{"compound": "rhombohedral intermetallic BaAu4Ga2Al", "space_group": "R-3m", "method": "r2SCAN", "mean Ba Bader volume [Å3]": 27.5, "mean Au Bader volume [Å3]": 25.3, "mean Ga Bader volume [Å3]": 17.2, "mean Al Bader volume [Å3]": 6.2}
{"compound": "triclinic C14H30O22S2Zn", "space_group": "P-1", "method": "HSE06", "calculated E_gap [eV]": 3.87}